Simulation summary

| Formula | Symmetry | Case | experimental value | Functional | Remark | Result |
|---|---|---|---|---|---|---|
| B3Ru2 | #194 | - | density = 8.32 g/cm³ (hexagonal, theoretical density) | r²SCAN | - | density 8.33 g/cm³; energy above competing phases -28 meV/atom; cohesive energy 6.59 eV/atom; states at Fermi level 0.19 per eV per atom |
| CrAg3Te4 | P-42m | - | - | r²SCAN | - | density 6.412 g/cm³; mean distance to the nearest neighbour 2.660 Å |
| C14H10AgN5O3S2 | #13 | - | - | r2SCAN+rVV10 | - | density 2.10 g/cm³ |
| MoO7W2 | #1 | - | - | r²SCAN | - | density 8.30 g/cm³; energy above competing phases 64 meV/atom; cohesive energy 6.29 eV/atom; states at Fermi level 0.24 per eV per atom |
| Ni2Sb2Sc | #129 | - | - | r²SCAN | - | density 7.20 g/cm³ |
| Sb4AsTe7 | P-3m1 | - | - | r2SCAN+rVV10 | elastically unstable | density 6.40 g/cm³ |
| EuNaO2 | #15 | - | - | r²SCAN | - | density 5.96 g/cm³ |
| MgTe | #131 | - | MgTe (phase not stated): cohesive energy = 132 kcal/mol (four-coordinate structure); MgTe (wurtzite, P63mc): density = 3.85 g/cm³ | r2SCAN+rVV10 | - | density 3.87 g/cm³; energy above competing phases 243 meV/atom; cohesive energy 2.95 eV/atom |
| KMg4Bi3 | R-3m | - | - | HSE06 | - | density 4.901 g/cm³; mean distance to the nearest neighbour 2.966 Å; lattice constant a 4.827 Å; lattice constant c 38.45 Å; mean distance from the Bi site to its first shell of neighbours 2.985 Å |
| a-ZnO–Ga2O3–SnO2–In2O3 (69 mol% ZnO, 8.6 mol% Ga2O3, 16.1 mol% SnO2, 6.3 mol% In2O3) | - | - | - | r2SCAN+rVV10 | a learned potential made the glass | density 5.991 g/cm³; Young's modulus 116.785 GPa; mean coordination of the cations 4.768; mean bond length 2.018 Å; formation energy -1.713 eV/atom |
| zinc blende InSb | #216 | +0.8% biaxial strain in the (110) plane | unstrained InSb (zincblende, F-43m): density = 5.7751 g/cm³ (300 K) | r²SCAN | - | density 5.512 g/cm³; mean distance to the nearest neighbour 2.846 Å; shortest distance from Sb to its first shell of neighbours 2.846 Å; longest distance from Sb to its first shell of neighbours 2.854 Å; strain normal to the (110) plane -0.548 % |
| AlB4P5 | #160 | - | - | r²SCAN | - | density 2.821 g/cm³; mean distance to the nearest neighbour 1.998 Å; lattice constant a 3.318 Å; lattice constant c 41.70 Å; mean distance from the P site to its first shell of neighbours 2.006 Å |
| HgCdO2 | C2/m | - | - | r²SCAN | - | density 8.83 g/cm³ |
| Cs6GaSb4Tl | #8 | - | - | r²SCAN | - | density 4.24 g/cm³; energy above competing phases 29 meV/atom; cohesive energy 2.13 eV/atom |
| AgBa2C | #166 | - | - | r²SCAN | - | density 4.17 g/cm³; energy above competing phases 98 meV/atom; cohesive energy 3.73 eV/atom; states at Fermi level 0.56 per eV per atom |
| S6Sb2Si | #15 | - | - | r²SCAN | - | density 3.18 g/cm³; energy above competing phases -5 meV/atom; cohesive energy 3.48 eV/atom |
| Mn3PtTi4 | #47 | - | - | r²SCAN | - | density 8.27 g/cm³; cohesive energy 4.64 eV/atom; states at Fermi level 0.45 per eV per atom |
| GeMgPt | #189 | - | - | PBEsol | - | density 9.72 g/cm³; states at Fermi level 0.35 per eV per atom |
| LaIr6B4 | P6/mmm | - | - | r²SCAN | - | density 14.04 g/cm³; energy above competing phases 20 meV/atom; cohesive energy 7.02 eV/atom; states at Fermi level 0.24 per eV per atom |
| AcHgTl | #194 | - | - | r2SCAN+rVV10 | - | density 11.57 g/cm³; energy above competing phases 8 meV/atom; cohesive energy 2.84 eV/atom; states at Fermi level 0.59 per eV per atom |
| Tl16Hg7WTe16 | Cm | - | - | r2SCAN+rVV10 | - | density 8.60 g/cm³; energy above competing phases 121 meV/atom; cohesive energy 2.44 eV/atom |
| amorphous Fe76Si13B11 alloy (at.%) | - | - | - | r²SCAN | a learned potential made the glass | density 7.01 g/cm³ |
| a-SiO2–GeO2 (69 mol% SiO2, 31 mol% GeO2) | - | - | - | r2SCAN+rVV10 | a learned potential made the glass | density 2.70 g/cm³ |
| InO6SbZr | #4 | - | - | r2SCAN+rVV10 | - | density 6.54 g/cm³; energy above competing phases 21 meV/atom; cohesive energy 5.61 eV/atom |